DFT results

Task: estimate the r2SCAN result for tetragonal NiVLaP₂ [I4̄m2, No. 119].
Answer: unit cell volume 174.0 Å³ and number of formula units Z 2

Task: estimate the SCAN+rVV10 result for hexagonal YbCsS₂ [P6₃/mmc, No. 194].
Answer: unit cell volume (8 atoms) 218.9 Å³

Task: estimate the HSEsol result for sulvanite-type TaCu₃Se₄.
Answer: unit cell volume (Z = 1) 180.2 Å³

Task: estimate the r2SCAN result for monoclinic AlMg₅Ca₅KSi₁₂O₃₆ [C2, No. 5].
Answer: unit cell volume (Z = 2) 1310 Å³

Q: What does MACE-MPA-0 (machine-learned potential) give for hexagonal CrN [P6̄m2, No. 187]?
A: The unit cell volume is 15.98 Å³ and the number of atoms in the cell is 2.

Task: estimate the HISS result for LaTi2Si2N [I4/mmm].
Answer: unit cell volume (12 atoms) 207.7 Å³ and volume per atom 17.31 Å³

Task: estimate the mBEEF result for NiCu [Pm-3m].
Answer: unit cell volume (Z = 1) 21.89 Å³ and volume per atom 10.95 Å³

Task: estimate the vdW-DF-cx result for tetragonal GaTlTe₂ [I4/mcm, No. 140].
Answer: unit cell volume 484.0 Å³ and number of formula units Z 4

Task: estimate the PET-OMat-S (machine-learned potential) result for Ta2NbP3 [P3m1] (remark: doubtful: it relaxed to a cell whose proportions differ from the given one's by over 8%).
Answer: unit cell volume (12 atoms) 230.6 Å³

Task: estimate the PET-OMat-S (machine-learned potential) result for CrRh2S4 [Fd-3m].
Answer: unit cell volume 1005 Å³ and number of formula units Z 8

Task: estimate the HSE06 result for rhombohedral Zr₂N [R3̄m, No. 166].
Answer: unit cell volume (hexagonal axes, Z = 3) 145.7 Å³

Task: estimate the r2SCAN+rVV10 result for rhombohedral Sb₂TeSe₂ [R3m, No. 160].
Answer: unit cell volume (hexagonal axes) 435.5 Å³ and number of formula units Z 3